First-principles data

crystal  space group  system  method  remark  result
CaGdCuTe₃  Cmcm  -  DFT-HSE06  -  calculated minimum direct energy gap 1.41 eV; calculated electronic band gap Eg with SOC included 0.89 eV
InP  -  pair made of oxygen substituting for phosphorus and a vacant indium site  DFT-HSE06  O_P–v_In(+2) can rearrange into a lower defect; O_P–v_In can rearrange into a lower defect; the host may rearrange around O_P–v_In(+2); v_In(0) can rearrange into a lower defect; the host may rearrange around v_In(0); v_In can rearrange into a lower defect  binding energy Eb for Fermi energy at the valence band edge (positive if bound) 1.30 eV
Na₂LiScCl₆  R3  -  r2SCAN shifted to the HSE06 gap  -  refractive index perpendicular to the c axis at 589 nm 1.72; refractive index n in the crystallographic c direction at λ = 589 nm 1.73
Y₄SbTe₂S  P2/m  -  r2SCAN+rVV10  -  mean ε2 over 800–2500 nm (interband only, no Drude term) 16
Cs₂TcF₆  P-3m1  -  DFT-r2SCAN  -  average on-site harmonic force constant for cesium 35 N/m; average on-site harmonic force constant for technetium 658 N/m; average on-site harmonic force constant for fluorine 122 N/m
Ti₂FeNiBi₂  I-42d  -  DFT-r2SCAN  -  ab-plane hole mass 1.0 m_0; hole effective mass along c 14 m_0
Ba₂Mo₂NO₅  P4/mmm  -  HSE12s  -  calculated band gap Eg 0.00 eV
HfTaSe₂Te₂  P2/m  -  rVV10  -  bulk modulus K 34 GPa
Fe₂P₂O₇  C2/m  silicon substituting for phosphorus, 1-in-6 replacement  optB86b-vdW  -  total spin magnetic moment of the cell 25 μB; highest spin magnetic moment among all atomic sites 3.731 μB
amorphous ZrO2  -  Sn on Zr's site, mean over sites  DFT-HSE06  this method missed its lab check; a learned potential made the glass; only 2 of 6 sites gave a value  vertical CTL (+1 → 0) vs. VBM 2.27 eV; EC − Et, vertical transition +1 → 0 3.02 eV
TaReSi  P-62m  -  DFT-r2SCAN  -  average Bader volume of Ta 13.1 Å³; average Bader volume of Re 17.9 Å³; average Bader volume of Si 13.2 Å³
Ba₂NiPt  R3m  -  r2SCAN+rVV10  -  bulk resistivity times mean free path along the axis where the product is largest 39.8 ×10⁻¹⁶ Ω m²; transport spin polarization -31 %